Computed values

1. HfS₂SeTeTi in P1: rev-vdW-DF2 average distance from Te to its 3 nearest neighbors 2.829 angstrom
2. Ga<sub>2</sub>CdSeS<sub>3</sub> in P1: r2SCAN shifted to the HSE06 gap index of refraction at 589 nm for light polarized 47° from the c-axis 2.48, refractive index at 589 nm in a direction 42° from the a axis 2.49, principal refractive index at 589 nm (43° from b) 2.51
3. SrLa2Ag in P4mm, neutral Sr vacancy, 32-atom cell: r²SCAN density of states N(E) averaged over approximately E<sub>F</sub> ± 0.4 eV 1.144 states/eV per atom
4. C9H11Cd2NO13 in P-1: r2SCAN+rVV10 principal component of the electric field gradient at the nitrogen site -7.86 ×10²¹ V/m², EFG asymmetry parameter η at the N site 0.26, absolute value of the nuclear quadrupole coupling constant of nitrogen 3.88 MHz, frequency of the uppermost N NQR line 3.16 MHz
5. rock-salt CrN: r²SCAN net spin moment 0.00 μB per atom
6. Y2IrSn4 in Amm2: r²SCAN volume-specific absorption cross-section σ<sub>abs</sub>/V of a small sphere in H₂O (400–700 nm) 13 μm²/μm³, volume-specific absorption cross-section σ<sub>abs</sub>/V of a small sphere in H₂O (700–1350 nm) 6.3 μm²/μm³
7. La2CuSi2 in C2/m: r²SCAN modulus of rigidity 42.9 GPa, Young's modulus E 103 GPa, Poisson ratio (ν) 0.20, density ρ 5.73 g/cm³, bulk modulus 55.0 GPa, elastic anisotropy index Aᵁ 0.55
8. ZrO<sub>2</sub>/Sc interface: r²SCAN (remark: a learned potential made the glass; this method failed a lab check: effective work function on HfO₂) effective work function 3.64 eV
9. AlSiP<sub>3</sub> in Pnma, at 600 K: r²SCAN lattice thermal conductivity along the a axis 6.1 W m-1 K-1, κ<sub>ph</sub> ∥ b 5.0 W m-1 K-1, lattice thermal conductivity along the c axis 4.9 W m-1 K-1
10. InCs<sub>3</sub>Sb<sub>2</sub> in Ibam: r2SCAN+rVV10 principal component of the electric field gradient at the indium site 0.35 ×10²¹ V/m², EFG asymmetry parameter η at the In site 0.07, absolute value of the nuclear quadrupole coupling constant of indium 6.47 MHz, frequency of the uppermost In NQR line 1.08 MHz, principal component of the electric field gradient at the antimony site -26.3 ×10²¹ V/m², EFG asymmetry parameter η at the Sb site 0.20
11. ZrTa3Ge2 in Fmm2: SOGGA density of states N(E) averaged over approximately E<sub>F</sub> ± 0.2 eV 0.557 states/eV per atom
12. Mg5Pt4Sn in P4/mmm: r²SCAN intraband plasma frequency 6.32 eV, root mean square (RMS) electron velocity on the Fermi surface 10.9 ×10⁵ m/s, resistivity–mean free path product (ρλ) 14.2 ×10⁻¹⁶ Ω m², plasma frequency along the direction where it is lowest 5.72 eV, Drude plasma energy (maximum over directions) 6.60 eV, best-axis ρλ 13.5 ×10⁻¹⁶ Ω m²
13. amorphous Ta<sub>2</sub>O<sub>5</sub>, Se<sub>O</sub>, mean over sites: HSE06 (remark: this method failed its lab check; a learned potential made the glass) trap level E<sub>t</sub> − E<sub>v</sub> (2+/0) 2.73 eV, trap depth E<sub>c</sub> − E<sub>t</sub> (2+/0) 2.16 eV
14. Zr<sub>2</sub>HfSi<sub>2</sub> in P4/mbm: r²SCAN absolute value of the nuclear quadrupole coupling constant of zirconium 2.10 MHz, frequency of the uppermost Zr NQR line 0.595 MHz, principal component of the electric field gradient at the silicon site 2.02 ×10²¹ V/m², EFG asymmetry parameter η at the Si site 0.16
15. Ca3Fe7Si6O24 in P1: r2SCAN+U d ln μ/d ln V of the magnetic moment μ 0.03, bulk modulus 154 GPa
16. hexagonal Sr(0001) on top of rhombohedral ZrCl<sub>2</sub>(0001): r2SCAN+rVV10 smallest cross-interface atomic separation 3.02 angstrom, dipole potential step across the interface -0.88 eV
17. Zn<sub>2</sub>Ag<sub>3</sub>F<sub>8</sub> in C2/m: r2SCAN shifted to the HSE06 gap calculated absorption threshold measured from the band-gap energy 0.05 eV, direct absorption onset at α = 10 μm⁻¹ 0.79 eV, direct contribution to the absorption coefficient at 589 nm 1.7 per μm, photovoltaic efficiency limit of a 0.5 μm film from direct optical transitions 15.1 %
18. Ta<sub>2</sub>Si in Pnma: r²SCAN (ρλ)_max (worst transport axis) 28.4 ×10⁻¹⁶ Ω m²
19. Fe<sub>2</sub>GdBa<sub>3</sub>O<sub>9</sub> in P3m1: r2SCAN+U μ<sub>0M</sub> 0.44 T
20. Tl2Hg2ZrI6 in C2/m: r2SCAN+rVV10 n(I 5p) per atom summed over filled states 5.2, occupied I 5p band center relative to the valence band maximum -2.37 eV
21. RbMnO2 in P-1, (110) surface, ending in Rb over Rb, from the bulk band edges: HSE06 conduction band minimum below the vacuum level -0.66 eV
22. V<sub>2</sub>Ba<sub>2</sub>O<sub>7</sub> in C2/m: HSE06 high-frequency dielectric constant 3.17, refraction index 1.78, birefringence 0.032, sub-bandgap reflectance 0.079, electronic contribution to the polarizability 20.2 Å³ per formula unit
23. Ga<sub>2</sub>Ir<sub>2</sub>Mg in P4/mbm: r²SCAN calculated SOC-corrected band gap 0.00 eV
24. VCu<sub>3</sub>O<sub>4</sub> in Pmn2<sub>1</sub>: HSE06 enthalpy of formation -1.29 eV per atom
25. PuTcB2 in Pnma: r²SCAN absolute local spin moment on Pu including SOC 3.94 μ_B
26. Pd<sub>9</sub>Hf<sub>2</sub>Ca in P4/mmm: r²SCAN (remark: metallic, and in good metals electrons carry most of the heat) bulk/shear modulus ratio 2.16, v<sub>l</sub> 4.65 km/s, transverse sound velocity 2.49 km/s, Debye-averaged speed of sound 2.78 km/s, Debye temperature 327 K, amorphous limit of the lattice thermal conductivity 0.84 W m-1 K-1
27. Nb<sub>2</sub>ZrC<sub>2</sub> in Immm: r²SCAN density of states N(E) averaged over approximately E<sub>F</sub> ± 0.2 eV 0.297 states/eV per atom, Drude plasma energy ħω_p averaged over directions 4.091 eV, directionally averaged resistivity–mean free path product 17.52 10⁻¹⁶ Ω m²
28. Pt<sub>2</sub>Rh<sub>7</sub> in P-31m: r²SCAN (remark: metallic, and in good metals electrons carry most of the heat) bulk/shear modulus ratio 1.93, v<sub>l</sub> 5.71 km/s, transverse sound velocity 3.16 km/s, Debye-averaged speed of sound 3.52 km/s, Debye temperature 434 K, amorphous limit of the lattice thermal conductivity 1.1 W m-1 K-1
29. Zr<sub>5</sub>Sc<sub>3</sub>N<sub>8</sub> in R-3m: r²SCAN DOS at E<sub>F</sub> 0.24 per eV per atom
30. Sc<sub>2</sub>SrO<sub>4</sub> in Ama2, +1% biaxial strain in the (010) plane, other dimensions held: rigid-ion Morse (force field) total energy per atom referenced to zero strain 1.258 meV/atom, mean in-plane normal stress in the tension-positive convention 1.067 GPa
31. baddeleyite-type HfO<sub>2</sub>, (Si<sub>Hf</sub>–Lu<sub>Hf</sub>) defect complex: HSE06 (remark: some electrons of Lu_Hf–Si_Hf(-2) may be the host's own) trap level E<sub>t</sub> − E<sub>v</sub> (−/2−) 4.97 eV, trap depth E<sub>c</sub> − E<sub>t</sub> (−/2−) 0.71 eV
32. NbB<sub>2</sub>–4H-SiC(000-1) interface: r2SCAN with HSE06 band edges (remark: this method failed its lab check) electron barrier height 0.60 eV, hole barrier height 2.53 eV